DFT results

At the r²SCAN level, zinc indium selenide (ZnIn2Se4) (I-4) shows a cell volume of 384.4 Å³ and a number of atoms in the cell of 14. At the PBEsol level, InNa2Cl3 (P-3m1) shows a cell volume (Z = 1) of 146.9 Å³. According to PBEsol, SnGeSi4 (Cm) (remark: doubtful: it relaxed to a cell whose proportions differ from the given one's by over 8%) has a cell volume (12 atoms) of 269.8 Å³. At the BEEF-vdW level, defect chalcopyrite mercury gallium selenide shows a cell volume (Z = 2) of 389.1 Å³. At the PET-OMAD-S (machine-learned potential) level, FeTeSe (Pmn21) shows a cell volume of 109.4 Å³ and a number of atoms in the cell of 6. According to r²SCAN, BeZn4Se5 (R3m) has a cell volume (hexagonal axes) of 649.3 Å³, a number of formula units Z of 3 and a volume per atom of 21.64 Å³. At the r²SCAN level, glaserite-type K3Na(SeO4)2 (P-3m1) shows a cell volume of 220.9 Å³ and a number of atoms in the cell of 14. According to r²SCAN, Ba2Lu2O5 (Ima2) has a cell volume of 640.4 Å³ and a number of formula units Z of 4. According to TM, La2Rh (R-3m) has a cell volume (hexagonal axes) of 271.4 Å³, a number of atoms in the cell of 9 and a volume per atom of 30.16 Å³. According to PBEsol, Ir2Nd (Fd-3m) has a cell volume (24 atoms) of 437.5 Å³ and a volume per atom of 18.23 Å³. According to MACE-MPA-0 (machine-learned potential), SnIn2GeO7 (Cm) has a cell volume of 315.3 Å³ and a number of atoms in the cell of 22. According to r²SCAN+rVV10, zabuyelite (lithium carbonate) has a cell volume (24 atoms) of 227.0 Å³. At the PBE+U level, GdCo2Ni2B (Cmm2) shows a cell volume (24 atoms) of 299.8 Å³ and a volume per atom of 12.49 Å³. According to HISS+SOC, Nb4CN3 (Pm) has a cell volume (8 atoms) of 93.21 Å³ and a volume per atom of 11.65 Å³. At the HSEsol level, ordered Al2Te0.5S2.5 (Imm2) shows a cell volume (20 atoms) of 484.0 Å³ and a volume per atom of 24.20 Å³. According to GFN1-xTB (tight binding), Al3In2P5 (I-4m2) has a cell volume of 467.0 Å³ and a number of formula units Z of 2. According to r²SCAN, ZrK2Ge2O7 (C2/c) has a cell volume (48 atoms) of 696.5 Å³. According to r²SCAN+rVV10, C15 ScAl2 (Fd-3m) has a cell volume (Z = 8) of 429.4 Å³. At the PBEsol level, Zn4BeMgSe6 (P3m1) shows a cell volume (Z = 1) of 264.3 Å³. At the r²SCAN level, W3TiSi8 (Immm) shows a cell volume (24 atoms) of 324.8 Å³. At the PET-OMat-S (machine-learned potential) level, ordered SnHgSe1.5Te0.5 (R3m) shows a cell volume (hexagonal axes, 24 atoms) of 799.9 Å³ and a volume per atom of 33.33 Å³. According to rev-vdW-DF2, NiNbSi (Imma) has a cell volume of 157.0 Å³ and a number of formula units Z of 4. At the LDA level, AlGaN2 (P3m1) shows a cell volume of 87.18 Å³ and a number of formula units Z of 2. According to PBE, LuLaSeS2 (Pnma) has a cell volume of 495.6 Å³, a number of atoms in the cell of 20 and a volume per atom of 24.78 Å³.